## HfSiC2 (P-4m2)
PBEsol results
theoretical density: 7.351 g/cc
average nearest-neighbour interatomic distance: 1.994 Å
unit cell dimension a: 3.292 Å
c-axis lattice parameter: 4.806 Å
⟨d⟩ from the Hf site to its 4 NNs: 2.139 Å

## Mg2Ti2NbN5 (P6_3mc)
r²SCAN results
theoretical density: 5.15 g/cc
energy above the lowest-energy combination of other phases: 5 meV per atom
E_coh per atom: 5.87 eV/atom
density of states at the Fermi level: 0.05 per eV per atom

## YCCl (C2/m)
r²SCAN+rVV10 results
theoretical density: 3.82 g/cc

## FeSi-type PtAl
PBEsol results
theoretical density: 12.78 g/cc
density of states at the Fermi level: 0.15 per eV per atom
observed: density = 12.8 g/cm³ (X-ray)

## MnThN2 (P3_121)
r²SCAN results
theoretical density: 9.12 g/cc
E_coh per atom: 5.95 eV/atom

## RbKLaTaO5 (P4/nmm)
r²SCAN results
theoretical density: 5.54 g/cc
E_coh per atom: 6.03 eV/atom

## Sr2MnIrSi2 (P-4m2)
r²SCAN results
theoretical density: 5.40 g/cc
E_coh per atom: 4.49 eV/atom
density of states at the Fermi level: 0.28 per eV per atom

## CsSnBr3 (Cmc21)
r²SCAN+rVV10 results
theoretical density: 4.22 g/cc
energy above the lowest-energy combination of other phases: 19 meV per atom
E_coh per atom: 3.08 eV/atom

## Pt6Al3Si (Pmn21), no spin
PBE results
theoretical density: 14.22 g/cc
E_coh per atom: 5.62 eV/atom
density of states at the Fermi level: 0.37 per eV per atom

## Na3NbSe4 (I-43m)
r²SCAN+rVV10 results
theoretical density: 3.93 g/cc
E_coh per atom: 3.76 eV/atom

## LaRu2As2 (I4/mmm)
r²SCAN results
theoretical density: 8.54 g/cc
energy above the lowest-energy combination of other phases: 8 meV per atom
E_coh per atom: 5.32 eV/atom
density of states at the Fermi level: 0.47 per eV per atom

## SrCd2Si2 (I4/mmm)
r²SCAN results
theoretical density: 5.43 g/cc
energy above the lowest-energy combination of other phases: 32 meV per atom
E_coh per atom: 2.91 eV/atom
density of states at the Fermi level: 0.17 per eV per atom